Simulation summary

Formula; Space group; Theory; Remark; Result
CsAuMnTe2; Cmme; MACE-MPA-0 (machine-learned potential); not the ground state; cell volume V (20 atoms) 728.9 Å³
MgZn5S6; P3m1, trigonal; DFT-PBEsol; -; cell volume (Z = 1) 236.5 Å³
MnNb4S8; P63/mmc; DFT-r2SCAN; -; "unit cell volume (26 atoms) 487.5 Å³; volume per atom 18.75 Å³"
Al4P3As; Amm2, orthorhombic; DFT-PBE; -; "conventional cell volume 344.9 Å³; number of formula units Z 2"
MoNb3C2N2; P3m1, trigonal; SevenNet-0 (machine-learned potential); -; cell volume (8 atoms) 89.76 Å³
LiIn; Fd-3m, cubic; DFT (LDA); -; "volume of the conventional unit cell 300.0 Å³; number of atoms in the cell 16; volume per atom 18.75 Å³"
Ga2AlP3; Imm2, orthorhombic; PET-OMat-S (machine-learned potential); -; conventional cell volume (Z = 2) 250.5 Å³
RbTlO2; I-42d, tetragonal; DFT-r2SCAN; -; unit cell volume (Z = 4) 321.4 Å³